Simulation summary

Mg3Zr2TiPd6 [Immm] by HSE06 hybrid DFT -> E_f -0.8 eV atom⁻¹
AuInTe2 [Pccm] by rVV10 -> E_f -0.2 eV atom⁻¹
Hf3Sc5In [Imm2] by rev-vdW-DF2 (remark: doubtful: it includes the strain energy of another functional's geometry) -> E_f -0.1 eV atom⁻¹
S2Sc2Se [Fdd2, #43] by GGA-PBEsol -> E_f -1.9 eV atom⁻¹
LiB6O9F [Pna21] by r2SCAN meta-GGA -> E_f -2.6 eV atom⁻¹
In2Mg [Cmmm, #65] by r2SCAN meta-GGA -> E_f 0.0 eV atom⁻¹
CGaSc3 [P6_3/mmc, #194] by r²SCAN+D3(BJ) -> E_f -0.7 eV atom⁻¹
Ca2MgSi3Zn4 [P-4m2, #115] by r2SCAN meta-GGA -> E_f -0.3 eV atom⁻¹